DFT results

Ag5InZn4 in P4/mmm, no. 123 was studied in DFT-r2SCAN, where its ħω_p equals 8.05 eV, its rms electron group velocity at EF equals 13.3 ×10⁵ m/s, its ρ0λ product equals 10.5 ×10⁻¹⁶ Ω m², its minimum plasma energy ħω_p equals 7.02 eV, its maximum plasma frequency equals 8.52 eV and its ρ × λ (best axis) equals 9.53 ×10⁻¹⁶ Ω m².
CoIrNb2Si2 in P-4m2, no. 115 (superlattice with 1/1 periodicity) was studied in MS2 (remark: doubtful: it includes the strain energy of another functional's geometry), where its E_form equals -0.57 eV/atom.
Within DFT-r2SCAN, Co3Ga9Sm2 in Cmcm, no. 63 is found to have a Sm-5d N(EF) per eV per Sm atom of 0.51, a Co-3d N(EF) per eV per Co atom of 0.80, a Ga-4s N(EF) per eV per Ga atom of 0.022 and a Ga-4p N(EF) per eV per Ga atom of 0.17.
the PS4SnTl (110) surface in Pna2_1, no. 33 (terminated by Tl over S, from the bulk band edges) was studied in DFT-HSE06, where its surface EA equals 3.09 eV.
Within DFT-r2SCAN, Cs2O7Pa2Sr in I4/mmm, no. 139 is found to have an O 2p PDOS per atom integrated over occupied states of 4.8 and a centroid of the occupied O 2p PDOS (E_VBM = 0) of -1.90 eV.
Within HSE06 with spin–orbit coupling, holes in YBS3 in P21/c is found to have a Seebeck coefficient (1e+18 cm⁻³ doping, 900 K) of 746 μV K⁻¹, a Seebeck coefficient (1e+19 cm⁻³ doping, 900 K) of 548 μV K⁻¹, a Seebeck coefficient (1e+20 cm⁻³ doping, 900 K) of 351 μV K⁻¹ and a Seebeck coefficient (1e+21 cm⁻³ doping, 900 K) of 162 μV K⁻¹.
Within DFT-r2SCAN, Mo2NiPt8 in C2/m, no. 12 is found to have a minimum Mo–Pt interatomic distance of 2.70 angstrom and a minimum Ni–Pt interatomic distance of 2.72 angstrom.
Ag2BiSnTe4 in Cmmm, no. 65 was studied in DFT-r2SCAN, where its mean atomic volume equals 29.1 A^3/atom.
Rb8Zn4Ge4O15(O2) in P21 was studied in DFT-r2SCAN, where its density ρ equals 4.63 g/cm³, its E_hull (compound itself excluded from the hull) equals 27 meV/atom and its cohesion energy equals 4.06 eV/atom.
Within r2SCAN with spin–orbit coupling, Br4CsGaZn in P2_1/m, no. 11 is found to have an energy separation of the spin-split valence bands of 0.00 meV, a valence-band spin-splitting coefficient α of 0.00 eV Å, a conduction-band spin splitting Δc of 0.00 meV and a CB spin-splitting coefficient α of 0.00 eV Å.
Within DFT-r2SCAN, TaAu in P4/nmm is found to have a first-neighbor distance r(Au–Au) of 2.87 angstrom and a first-neighbor distance r(Ta–Ta) of 2.87 angstrom.
Within LMBJ, lithium indium selenide in P-4m2, no. 115 is found to have a conduction-band effective mass of 0.25 m_0.
Cr3MnPt12 in P4/mmm, no. 123 was studied in DFT-r2SCAN, where its magnitude of the Cr spin magnetic moment with spin-orbit coupling equals 3.13 Bohr magnetons and its magnitude of the Mn spin magnetic moment with spin-orbit coupling equals 4.10 Bohr magnetons.
Within r2SCAN with spin–orbit coupling, Al3FeGe2La3 in P-62m, no. 189 is found to have a magneto-crystalline anisotropy energy density K_MCA of -0.60 MJ/m³ and an anisotropy energy E_ani of -0.76 meV per magnetic atom.
Cs2F6TlV in R-3m, no. 166 was studied in r2SCAN+U, where its principal component of the electric field gradient at the cesium site equals 0.68 ×10²¹ V/m², its quadrupole asymmetry parameter for cesium equals 0.00, its magnitude of the Cs quadrupole coupling constant equals 0.056 MHz, its highest-frequency Cs NQR line equals 0.012 MHz, its principal component of the electric field gradient at the thallium site equals -0.33 ×10²¹ V/m² and its quadrupole asymmetry parameter for thallium equals 0.00.
Within r2SCAN+rVV10, C14H20BN in P2_1/m, no. 11 is found to have an average Bader volume of C of 9.2 Å³, an average Bader volume of H of 6.8 Å³, an average Bader volume of B of 2.2 Å³ and an average Bader volume of N of 11.7 Å³.
Within linear response in r2SCAN, HfNb4Ta2 in I4/mmm, no. 139 is found to have a total EPC strength of 1.73.
NiPd2Pt3 in C2/c, no. 15 was studied in DFT-HSE06, where its calculated band gap equals 0.00 eV.
Within strained cells' stresses (r2SCAN+rVV10), BCu2GaS4 in I-4, no. 82 (temperature: 600, bands: hse06, carriers: holes, doping: 19) is found to have a longitudinal elastic constant supplied to AMSET of 172 GPa.
BiBr6CuFr2 in Fm-3m, no. 225 was studied in r2SCAN+rVV10, where its principal component of the electric field gradient at the francium site equals 0.00 ×10²¹ V/m², its principal component of the electric field gradient at the bismuth site equals 0.00 ×10²¹ V/m², its principal component of the electric field gradient at the copper site equals 0.00 ×10²¹ V/m², its principal component of the electric field gradient at the bromine site equals 29.8 ×10²¹ V/m², its quadrupole asymmetry parameter for bromine equals 0.00 and its magnitude of the Br quadrupole coupling constant equals 222 MHz.
Within DFT-r2SCAN, O13P2Sn8 in C2/m, no. 12 is found to have a 46 component of the elastic stiffness tensor in Voigt notation of 3.4 GPa.
BS4ScSr in P2_1/m, no. 11 was studied in DFT-HSE06, where its calculated smallest direct band-gap energy Eg,dir equals 2.48 eV and its calculated SOC-corrected band gap equals 2.24 eV.
Within DFT-r2SCAN, Pt2AgSn in P4/mmm is found to have a Pt-5d N(EF) per eV per Pt atom of 0.25, an Ag-4d N(EF) per eV per Ag atom of 0.092, a Sn-5s N(EF) per eV per Sn atom of 0.051 and a Sn-5p N(EF) per eV per Sn atom of 0.43.
Measurements on SrGa2S4 (Fddd) find a band gap of 4.4 eV (orthorhombic). strontium thiogallate in Fddd, no. 70 was studied in PBE0, where its calculated band gap equals 4.71 eV.
MnO8Sc2Te in Cmmm, no. 65 (AFM, alternating (001) planes) was studied in PBEsol+SOC (remark: doubtful: it includes the strain energy of another functional's geometry), where its energy relative to the FM-initialized state equals -1.63 meV per Mn atom.
Within DFT-r2SCAN, indium(III) sulfide in I4_1/amd, no. 141 (at T = 600 K) is found to have a lattice thermal conductivity of 1.2 W/m-K, an isotopically pure κph of 1.2 W/m-K, a lattice thermal conductivity at a grain size of 100 nm of 0.91 W/m-K, a lattice thermal diffusivity of 0.73 mm²/s, an isochoric heat capacity per unit volume of 1.68 MJ/(m³ K) and a heat-capacity-weighted mean anharmonic linewidth relative to frequency (%) of 6.0.
Within r2SCAN+U, Co3(BO3)2 in Pnnm (at 300 K) is found to have an upper cut-off frequency enclosing 50% of the integrated spectral thermal conductivity κ(ω) of 75 cm^-1 and an upper cut-off frequency enclosing 90% of the integrated spectral thermal conductivity κ(ω) of 208 cm^-1.
The (11-20) surface of CoPt2Ni in R-3m (6.7 Å film) was studied in DFT-r2SCAN, where its calculated band gap equals 0.00 eV.
KYb(CO3)2 in C2/c was studied in DFT-r2SCAN, where its average QTAIM charge of K equals 0.89 e, its average QTAIM charge of Yb equals 2.26 e, its average QTAIM charge of C equals 2.37 e and its average QTAIM charge of O equals -1.32 e.
Within DFT-r2SCAN, NaNdO12P4 in P2_1/c, no. 14 is found to have a 46 component of the elastic stiffness tensor in Voigt notation of -2.5 GPa.
Within DFT-r2SCAN, Cu2GeS2Se2Zn in Pmn2_1, no. 31 is found to have a hydrostatic pressure coefficient of the energy gap of 52.5 meV/GPa, a calculated band gap volume deformation potential of -3.86 eV, a calculated direct band gap deformation potential ∂Eg,dir/∂ln V of -3.86 eV and a hydrostatic bulk modulus of 73.6 GPa.
Within DFT-r2SCAN, In4IrRhSc2 in Amm2, no. 38 is found to have a calculated SOC-corrected band gap of 0.00 eV.